Calculated properties

| Crystal | Functional | Volume of the conventional unit cell [Å³] | Number of formula units Z | Volume per atom [Å³] |
|---|---|---|---|---|
| β-diplatinum silicide | DFT-r2SCAN | 131.0 | 3 | 14.56 |